First-principles data

Within DFT (r2SCAN), cubic Ra3MoO6 (space group Fm-3m) is found to have a theoretical density of 7.90 g/cm³ and a cohesion energy of 5.31 eV per atom.
Within r²SCAN+rVV10, amorphous Si75Sr25 oxynitride with 67% N (remark: a learned potential made the glass; this method failed its lab check; its conductivities tend to be low) is found to have a kAF (T = 100 K) of 0.351 W/mK, a kAF (T = 150 K) of 0.518 W/mK, a kAF (T = 200 K) of 0.642 W/mK, a kAF (T = 250 K) of 0.735 W/mK, a kAF (T = 400 K) of 0.901 W/mK and a kAF (T = 500 K) of 0.960 W/mK.